Task: estimate the r2SCAN+rVV10 result for SmTe6Tl9 in I4/m, tetragonal.
Answer: cell volume 1043 Å³, number of atoms in the cell 32 and volume per atom 32.59 Å³

Task: estimate the r2SCAN+rVV10 result for GeMnSe4 in P2/m, monoclinic.
Answer: cell volume 132.7 Å³ and number of atoms in the cell 6

Task: estimate the vdW-DF result for As2In6NPSb2 in Cm, monoclinic.
Answer: cell volume 725.7 Å³, number of atoms in the cell 24 and volume per atom 30.24 Å³

Q: What does PBEsol give for MnNi3Ti2O8 in R-3m?
A: The cell volume (hexagonal axes) is 433.7 Å³ and the number of atoms in the cell is 42.

Task: estimate the r2SCAN+U+rVV10 result for Cl8Fe2NaRb in C2/m, monoclinic.
Answer: cell volume 697.9 Å³, number of formula units Z 2 and volume per atom 29.08 Å³

Task: estimate the PBEsol result for GeLi2Te6W in R3, rhombohedral.
Answer: cell volume (hexagonal axes) 770.6 Å³ and number of formula units Z 3

Q: What does r2SCAN+rVV10 give for BaCd2HgTe5Zn in P2_12_12_1, orthorhombic?
A: The cell volume is 1349 Å³ and the number of atoms in the cell is 40.

Q: What does SevenNet-l3i5 (machine-learned potential) give for Co4FeNi3 in Im-3m, cubic?
A: The cell volume (16 atoms) is 178.6 Å³.

Task: estimate the PBEsol result for AuBr2Cl2K2 in Cmmm, orthorhombic.
Answer: cell volume (14 atoms) 430.8 Å³

Q: What does SevenNet-l3i5 (machine-learned potential) give for Mn3Pt in Pm-3m, cubic (remark: not the ground state)?
A: The cell volume (Z = 1) is 49.51 Å³ and the volume per atom is 12.38 Å³.

Task: estimate the r2SCAN result for tetragonal STl in I4/mcm, tetragonal.
Answer: cell volume 429.0 Å³ and number of atoms in the cell 16

Task: estimate the PBEsol result for AsC2GaNb4 in P-6m2, hexagonal.
Answer: cell volume 112.9 Å³ and number of formula units Z 1